Crystal, Space group, Theory, Remark, Ratio of bulk to shear moduli (K/G), Longitudinal sound velocity [km/s], Transverse sound velocity [km/s], Average speed of sound [km/s], Debye temperature θD [K], κ_min [W/(m K)], observed
AgVS2, P63/mmc, r2SCAN meta-GGA, -, 2.10, 4.78, 2.58, 2.88, 330, 0.82, -
SmRu4Sn6, I-42m, r2SCAN meta-GGA, "metallic, and in good metals electrons carry most of the heat", 2.05, 4.87, 2.65, 2.96, 319, 0.74, -
La2ZrPd3Ge4, P-4m2, r2SCAN meta-GGA, "metallic, and in good metals electrons carry most of the heat", 2.91, 4.47, 2.17, 2.44, 265, 0.65, -
Y2ZnGa2, C2/m, r2SCAN meta-GGA, "metallic, and in good metals electrons carry most of the heat", 1.38, 5.05, 3.07, 3.39, 364, 0.81, -
CaF2, Pnma, r2SCAN meta-GGA, -, 2.36, 6.16, 3.21, 3.59, 463, 1.3, "CaF2 (Fm-3m): transverse speed of sound 3.67 km/s (295.5 K, Hill average of single-crystal constants); CaF2 (fluorite, Fm-3m): longitudinal speed of sound 6.667 km/s (298 K, Hill average of single-crystal constants, pulse ultrasonic), Debye temperature 474 K (calorimetric)"
Na2TlSbCl6, R3, r2SCAN+rVV10, -, 3.86, 2.80, 1.23, 1.39, 136, 0.32, -
Ru2Rh2Pt, P-3m1, r2SCAN meta-GGA, "metallic, and in good metals electrons carry most of the heat", 1.96, 5.89, 3.24, 3.62, 447, 1.2, -
Mg3NiPt2In3, P-62m, r2SCAN meta-GGA, "metallic, and in good metals electrons carry most of the heat", 2.62, 4.00, 2.01, 2.26, 257, 0.65, -
Hg2Nb2O7, Fd-3m, r2SCAN meta-GGA, -, 2.24, 5.76, 3.05, 3.40, 430, 1.2, -
Ca2MgRh3As4, P-4m2, r2SCAN meta-GGA, "metallic, and in good metals electrons carry most of the heat", 3.92, 4.69, 2.05, 2.31, 259, 0.69, -
Ta3Nb4Ru, P4/mmm, r2SCAN meta-GGA, "metallic, and in good metals electrons carry most of the heat", 3.31, 4.87, 2.26, 2.54, 292, 0.78, -
Sc3Ni8Sn, R3m, r2SCAN meta-GGA, "metallic, and in good metals electrons carry most of the heat", 2.50, 5.72, 2.92, 3.27, 410, 1.1, -
HfNiAs2, P4/nmm, r2SCAN meta-GGA, "metallic, and in good metals electrons carry most of the heat", 2.35, 4.74, 2.47, 2.76, 327, 0.85, -
SrPdAuGe2, I-4m2, r2SCAN meta-GGA, "metallic, and in good metals electrons carry most of the heat", 2.66, 3.81, 1.90, 2.14, 232, 0.56, -
Cu3TaSe3S, R3m, r2SCAN meta-GGA, -, 1.56, 3.49, 2.05, 2.28, 241, 0.53, -
ZrAg5, C2/m, r2SCAN meta-GGA, "metallic, and in good metals electrons carry most of the heat", 3.37, 3.91, 1.80, 2.03, 231, 0.61, -
Ca5Si7, P-62m, r2SCAN meta-GGA, "metallic, and in good metals electrons carry most of the heat", 1.73, 6.70, 3.83, 4.25, 449, 1.0, -
SrCa2Al9, R-3m, r2SCAN meta-GGA, "metallic, and in good metals electrons carry most of the heat", 1.73, 6.34, 3.63, 4.03, 436, 1.0, -
La2ScIr3Ge4, P-4m2, r2SCAN meta-GGA, "metallic, and in good metals electrons carry most of the heat", 3.15, 4.34, 2.05, 2.31, 254, 0.64, -
RuB4, Pmmn, r2SCAN meta-GGA, "metallic, and in good metals electrons carry most of the heat", 1.35, 9.68, 5.90, 6.52, 968, 3.0, -
Y2Pd3CuGa4, P-4m2, r2SCAN meta-GGA, "metallic, and in good metals electrons carry most of the heat", 8.20, 4.08, 1.32, 1.50, 171, 0.54, -
La2PtO4, I4/mmm, r2SCAN meta-GGA, -, 2.19, 5.19, 2.76, 3.09, 373, 0.98, -
Hf4NbN4, I4/m, r2SCAN meta-GGA, "metallic, and in good metals electrons carry most of the heat", 1.67, 6.00, 3.46, 3.85, 492, 1.3, -
Hf3Ru4Zn, P4/mmm, r2SCAN meta-GGA, "metallic, and in good metals electrons carry most of the heat", 2.05, 5.11, 2.78, 3.10, 367, 0.94, -
RhTaO4, Cmmm, r2SCAN meta-GGA, -, 2.94, 6.54, 3.16, 3.55, 473, 1.4, -
Ba3Cr2O6, R-3c, r2SCAN+U, -, 2.15, 5.44, 2.91, 3.25, 395, 1.0, -
Sr3Pt4In4, Immm, r2SCAN meta-GGA, "metallic, and in good metals electrons carry most of the heat", 3.97, 3.31, 1.44, 1.63, 169, 0.42, -
Be(NO3)2·4H2O, I-42d, r2SCAN+rVV10, -, 2.73, 4.74, 2.35, 2.64, 371, 1.2, -
Ir2NiGa, P4/mmm, r2SCAN meta-GGA, "metallic, and in good metals electrons carry most of the heat", 2.52, 4.97, 2.53, 2.84, 358, 1.0, -
Y2CoAgC, P4/mmm, r2SCAN meta-GGA, "metallic, and in good metals electrons carry most of the heat", 1.86, 5.28, 2.96, 3.29, 371, 0.90, -
cesium fluorosulfate, P2_1/c, r2SCAN meta-GGA, -, 2.12, 2.88, 1.55, 1.73, 194, 0.47, -
Ca2Mg4Zn3, C2/m, r2SCAN meta-GGA, "metallic, and in good metals electrons carry most of the heat", 1.76, 4.69, 2.67, 2.97, 310, 0.69, -